crystal  symmetry  theory  result
Ga3Pd4Dy2  Cmce  r2SCAN meta-GGA  cell volume V 637.2 Å³; number of formula units Z 4; volume per atom 17.70 Å³
VWRh2  P4/mmm  r2SCAN meta-GGA  cell volume (4 atoms) 56.04 Å³; volume per atom 14.01 Å³
InGaPAs  R3m  MACE-MPA-0 (machine-learned potential)  unit cell volume (hexagonal axes, 12 atoms) 303.7 Å³
K2CdZnBi2  P-6m2  DFT (PBEsol)  volume of the conventional unit cell 208.4 Å³; number of formula units Z 1; volume per atom 34.73 Å³
WSbBr  P-6m2  rev-vdW-DF2  volume of the conventional unit cell (Z = 2) 133.4 Å³; volume per atom 22.24 Å³
SnPbZnMgTe4  P2/m  r2SCAN meta-GGA  unit cell volume 233.5 Å³; number of atoms in the cell 8
TcNa2I8  C2/m  r2SCAN+rVV10  cell volume 934.1 Å³; number of atoms in the cell 22
Cd3MgSe4  P-43m  MACE-MPA-0 (machine-learned potential)  unit cell volume (8 atoms) 235.6 Å³
ZnNi2Sr2  P-3m1  r2SCAN+rVV10  unit cell volume (5 atoms) 130.3 Å³
ZrScH6  Pm-3  r2SCAN meta-GGA  unit cell volume 55.84 Å³; number of atoms in the cell 8; volume per atom 6.980 Å³
Heusler AlHfNi2  Fm-3m  HSE06 hybrid DFT  unit cell volume 221.9 Å³; number of atoms in the cell 16; volume per atom 13.87 Å³
Re7Nb2  P-3m1  MACE-MPA-0 (machine-learned potential)  unit cell volume (9 atoms) 140.7 Å³; volume per atom 15.63 Å³
BiCs4Sb3  P-1  r2SCAN meta-GGA  cell volume V (16 atoms) 780.5 Å³
Sn2GeSiO8  Cmm2  r2SCAN meta-GGA  volume of the conventional unit cell 245.4 Å³; number of atoms in the cell 24
TiSi3O8  R3m  DFT (PBEsol)  volume of the conventional unit cell (hexagonal axes) 673.7 Å³; number of formula units Z 3; volume per atom 18.71 Å³
Ca2InCl5  Cmcm  r2SCAN+rVV10  cell volume V (32 atoms) 912.6 Å³; volume per atom 28.52 Å³